First-principles data

formula, space group, system, functional, remark, result
Ba2MgSb2, Ibam, -, r²SCAN+rVV10, -, Pugh's ratio B/G 2.02; longitudinal wave velocity 3.46 km s⁻¹; transverse elastic wave velocity v_t 1.89 km s⁻¹; average elastic wave velocity v_m 2.11 km s⁻¹; Θ_D 188 K; κ_min 0.36 W/(m·K)
Rb5Sb2Br2, Cmce, -, r²SCAN+rVV10, -, atomic volume 41.1 Å³/atom
LaTaN3, Cm, -, r²SCAN shifted to the HSE06 gap, -, refractive index at 589 nm at 9° to the c axis 3.13; index of refraction for b-polarized light (589 nm) 3.21; n(589 nm) nearly ⊥ bc 3.24
Y4GeTe4, C2/m, "interstitial Y, in the growth that favours it most", r²SCAN+rVV10 with HSE06 band edges, "further charges may be stable; Its formation energy is below zero at every Fermi level, so either the crystal takes up this defect in bulk, or a competing phase that would limit it isn't listed", "defect formation energy ΔH_D,q (q = +3, E_F = E_V) -1.09 eV; defect formation energy ΔH_D,q (q = +2, E_F = E_V) -0.99 eV; defect formation energy ΔH_D,q (q = +1, E_F = E_V) -0.84 eV; defect formation energy ΔH_D,q (q = 0, E_F = E_V) -0.68 eV"